Computed values

[r²SCAN] alpha-quartz-type aluminium phosphate, for T = 600 K: cubic forces at classical thermal displacements percent of harmonic = 18
[r2SCAN+rVV10] ordered BaAs0.5P0.5 (Cm, #8), for T = 300 K: cubic forces at classical thermal displacements percent of harmonic = 21, four phonon percent of heat carrying phonons scattering = 7, tunnelling percent of conductivity = 2
[r²SCAN] ZnMoO4 (P2/c), at 600 K: cubic forces at classical thermal displacements percent of harmonic = 21, four phonon percent of heat carrying phonons scattering = 18, tunnelling percent of conductivity = 31
[r2SCAN+rVV10] potassium sodium gallium arsenide (K2NaGaAs2) (Ibam, #72), for T = 300 K: cubic forces at classical thermal displacements percent of harmonic = 25, four phonon percent of heat carrying phonons scattering = 9, tunnelling percent of conductivity = 7
[r²SCAN] vanadium boride (V2B3) (Cmcm, #63), for T = 600 K: cubic forces at classical thermal displacements percent of harmonic = 17, four phonon percent of heat carrying phonons scattering = 2, tunnelling percent of conductivity = 2
[r²SCAN] CuSeO4 (copper(II) selenate) (P21/m, #11), for T = 300 K: cubic forces at classical thermal displacements percent of harmonic = 16, four phonon percent of heat carrying phonons scattering = 14, tunnelling percent of conductivity = 7
[r²SCAN] nickel hafnium sulfide (NiHf2S4) (Cm, #8), for T = 600 K: cubic forces at classical thermal displacements percent of harmonic = 24, four phonon percent of heat carrying phonons scattering = 8, tunnelling percent of conductivity = 3
[r²SCAN] lithium osmium hydride (Li4OsH6) (R-3c, #167), for T = 300 K: cubic forces at classical thermal displacements percent of harmonic = 21, tunnelling percent of conductivity = 9